Simulation summary

Ti-Pd-Sn compound Ti8PdSn2 (No. 12) | r²SCAN | Ti 3d partial density of states at the Fermi level per eV per Ti atom: 0.94 | Pd 4d partial density of states at the Fermi level per eV per Pd atom: 0.42 | Sn 5s partial density of states at the Fermi level per eV per Sn atom: 0.051 | Sn 5p partial density of states at the Fermi level per eV per Sn atom: 0.17
Zr-Ir-Ga compound ZrIrGa (No. 62) | r²SCAN | Zr 4d partial density of states at the Fermi level per eV per Zr atom: 0.66 | Ir 5d partial density of states at the Fermi level per eV per Ir atom: 0.32 | Ga 4s partial density of states at the Fermi level per eV per Ga atom: 0.028 | Ga 4p partial density of states at the Fermi level per eV per Ga atom: 0.33
CuPtTe4 (copper platinum telluride) (No. 10) | r2SCAN+rVV10 | real dielectric function ε_1(633 nm): -1.6 | imaginary part of the dielectric constant at a wavelength of 633 nm: 18
TlCeO(PO4) (C2/c) | r²SCAN | formation energy per atom: -2.6 eV per atom
CsAlMo2O8 (P-3m1), electrons | r2SCAN + SOC (remark: The electrons are so heavy that they may hop rather than move in bands, which the calculation assumes) | maximum PF/τ at 300 K: 14 ×10¹⁰ W/(m K² s) | maximum PF/τ at 600 K: 17 ×10¹⁰ W/(m K² s) | maximum PF/τ at 900 K: 15 ×10¹⁰ W/(m K² s)
MnCu2Ag2ZnAl2 (No. 123), 2/2 SL | PET-OMat-S (machine-learned potential) | K_0: 104 GPa
Sr2CaSn6 (C2/m) | r²SCAN | Sr 4d partial density of states at the Fermi level per eV per Sr atom: 0.31 | Ca 3d partial density of states at the Fermi level per eV per Ca atom: 0.30 | Sn 5s partial density of states at the Fermi level per eV per Sn atom: 0.053 | Sn 5p partial density of states at the Fermi level per eV per Sn atom: 0.37
LiPrGe (lithium praseodymium germanide) (No. 189) | GGA-PBEsol | mean atomic volume: 21 Å3/atom
Cd2SSe (Pmmn), (001) surface, 7.8 Å film | MS-PBEl | surface electron affinity χ: 4.7 eV
Li2SrSiO4 (No. 121), neutral antisite Si on the Li sublattice, 32-atom supercell | HSE | computed max. energy gap near E_F: 2.240 eV | computed energy of the lowest unoccupied state relative to the highest occupied state: 2.240 eV | net spin magnetisation per cell: 1 μ_B | max. atomic spin moment m_s: 0.251 μ_B
cubic CdTe (110)/cubic BaTe (100) interface | r2SCAN+rVV10 | ideal work of separation: 0.286 J m⁻² | shortest distance across the interface: 2.95 Å | interface dipole potential: 1.06 eV
ordered Sn0.5Ge0.5O2 (No. 119), under an applied pressure of 5 GPa | GGA-PBEsol | frequency of the lowest Γ-point optical mode (negative values denote imaginary frequencies): 154.4 cm-1 | 300 K lattice thermal conductivity (LTC) transverse to the c axis: 11.57 W/(m K)
Si2O3Br2 (No. 199) | HSE | computed E_g: 6.0 eV
ordered Ga0.5Al0.5O (No. 166), (0001) slab | r²SCAN | E_vac − E_F: 4.2 eV
brownmillerite Ba2In2O5, evaluated at temperature T = 600 K | r²SCAN | upper cut-off frequency enclosing 50% of the integrated spectral thermal conductivity κ(ω): 42 cm-1 | upper cut-off frequency enclosing 90% of the integrated spectral thermal conductivity κ(ω): 197 cm-1
V-Al compound VAl2 (No. 139) | r2SCAN+D3(BJ) (remark: not the ground state) | electronic DOS in a window of about ±0.2 eV centered on the Fermi energy: 0.670 states/eV per atom | average band velocity magnitude at E_F: 3.390 10⁵ m/s | spin polarization around the Fermi energy: 25.39 % | max. atomic spin moment m_s: 0.804 μ_B
KYRuH6 (potassium yttrium ruthenium hydride) (No. 216) | r²SCAN | mean Bader charge on potassium atoms: 0.73 e | mean Bader charge on yttrium atoms: 2.05 e | mean Bader charge on ruthenium atoms: 0.06 e | mean Bader charge on hydrogen atoms: -0.47 e
Mg-Zr-Pd compound MgZr2Pd3 (No. 164) | r²SCAN | ε″ (interband, 0.5 eV): 120 | ε″ (interband, 0.75 eV): 46 | ε″ (interband, 1 eV): 26 | ε″ (interband, 1.25 eV): 15 | ε″ (interband, 1.5 eV): 11 | ε″ (interband, 2 eV): 9.9
K2NaH2F (No. 63) | r²SCAN | computed E_g: 4.0 eV
ordered InSe0.25S0.75 (No. 31) | r2SCAN + SOC (remark: The undoped crystal's own electrons and holes change the coefficient by 10 μV/K or more up to 10¹⁸ per cm³ at 900 K, and the second set's often at heavier doping and lower temperature too. Those values hang on the gap, and on giving electrons and holes the same relaxation time. r2SCAN usually makes a gap too narrow. HSE06 gives these bands a gap of 1.48 eV) | intrinsic S_aa(600 K): -570 μV K⁻¹ | intrinsic S_aa(900 K): -476 μV K⁻¹ | intrinsic Seebeck coefficient along the b axis at 600 K: -448 μV K⁻¹ | intrinsic Seebeck coefficient along the b axis at 900 K: -370 μV K⁻¹ | intrinsic c-axis thermopower at 600 K: -583 μV K⁻¹ | intrinsic c-axis thermopower at 900 K: -422 μV K⁻¹
GdAuSe2 (gadolinium gold selenide) (No. 113) | r2SCAN shifted to the HSE06 gap | n_o(589 nm): 3.60 | refractive index along the c axis at 589 nm: 3.47
ZrPdSi3 (P2/m) | r²SCAN | Zr 4d partial density of states at the Fermi level per eV per Zr atom: 0.49 | Pd 4d partial density of states at the Fermi level per eV per Pd atom: 0.092 | Si 3p partial density of states at the Fermi level per eV per Si atom: 0.13
Co-Ni-Cu compound CoNiCu (No. 129) | r²SCAN | g(E_F): 0.65 per eV per atom
SrCaAuP (F-43m) | HISS+SOC | computed lowest direct band-gap energy E_dir: 0.778 eV